Crystal  Space group  Case  Theory  Remark  Result
BaAu₂P₄  #70  vacancy on the P sublattice (V_P)  hybrid DFT (HSE06)  further charges may be stable  (+/−) level relative to the valence band maximum 0.34 eV; (+/−) level's depth below the conduction band minimum 0.35 eV
CaGe2O5  Pbam  Sm on Ca's site  hybrid DFT (HSE06)  4f levels left out  (+/0) level relative to the valence band maximum 4.83 eV; donor ionization energy (+/0) 0.04 eV
LaYTe₃  #63  vacancy on the Y sublattice (V_Y)  r2SCAN+rVV10 with HSE06 band edges  -  acceptor ionization energy (0/−) 0.02 eV; (0/−) level's depth below the conduction band minimum 0.55 eV; (−/2−) level relative to the valence band maximum 0.07 eV; (−/2−) level's depth below the conduction band minimum 0.50 eV; (2−/3−) level relative to the valence band maximum 0.15 eV; (2−/3−) level's depth below the conduction band minimum 0.42 eV
hexagonal La₂O₃  #164  Al–Si complex (Al_La–Si_La)  hybrid DFT (HSE06)  -  (2+/+) level relative to the valence band maximum 0.77 eV; (+/−) level relative to the valence band maximum 4.43 eV
MgSn2O5  Cmcm  Sn vacancy  r2SCAN with HSE06 band edges  further charges may be stable  (+/0) level relative to the valence band maximum 1.40 eV; donor ionization energy (+/0) 2.20 eV; acceptor ionization energy (0/−) 2.21 eV; (0/−) level's depth below the conduction band minimum 1.39 eV; (−/2−) level relative to the valence band maximum 2.59 eV; (−/2−) level's depth below the conduction band minimum 1.01 eV
BaGa₄O₇  #31  N-for-O substitution (N_O), Wyckoff 4b, (x, y, z) = (0.23, 0.85, 0.36)  r2SCAN with HSE06 band edges  -  (+/0) level relative to the valence band maximum 0.86 eV; donor ionization energy (+/0) 3.72 eV; acceptor ionization energy (0/−) 2.04 eV; (0/−) level's depth below the conduction band minimum 2.54 eV
dolomite-type MgSn(BO₃)₂  -  H interstitial (Hᵢ)  hybrid DFT (HSE06)  -  (+/−) level relative to the valence band maximum 4.51 eV; (+/−) level's depth below the conduction band minimum 1.33 eV
AgZnGaTe₃  #8  antisite Ga on the Zn sublattice (Ga_Zn)  r2SCAN+rVV10 with HSE06 band edges  -  (+/0) level relative to the valence band maximum 0.96 eV; donor ionization energy (+/0) 0.01 eV
BiIn₃S₄  #9  Ni-for-Bi substitution (Ni_Bi)  r2SCAN+rVV10 with HSE06 band edges  -  (3+/2+) level relative to the valence band maximum 0.16 eV; (3+/2+) level's depth below the conduction band minimum 1.05 eV; (2+/+) level relative to the valence band maximum 0.35 eV; (2+/+) level's depth below the conduction band minimum 0.85 eV; (+/0) level relative to the valence band maximum 1.19 eV; donor ionization energy (+/0) 0.01 eV
α-Al₂O₃  #167  Hf–vacancy complex (Hf_Al–V_O)  DFT (r2SCAN)  -  (3+/2+) level relative to the valence band maximum 1.69 eV; (2+/+) level relative to the valence band maximum 2.58 eV; (+/0) level relative to the valence band maximum 4.63 eV; acceptor ionization energy (0/−) 5.75 eV; (−/2−) level relative to the valence band maximum 6.62 eV; (2−/3−) level relative to the valence band maximum 7.06 eV
CdZn₂S₃  #9  antisite S on the Cd sublattice (S_Cd)  DD-RSH-CAM  -  (−/2−) level relative to the valence band maximum 2.56 eV; (−/2−) level's depth below the conduction band minimum 0.91 eV
Ca₃SeS₂  #164  vacancy on the S sublattice (V_S)  DD-RSH-CAM  further charges may be stable  (2+/+) level relative to the valence band maximum 1.81 eV; (2+/+) level's depth below the conduction band minimum 2.02 eV; (+/0) level relative to the valence band maximum 2.85 eV; donor ionization energy (+/0) 0.99 eV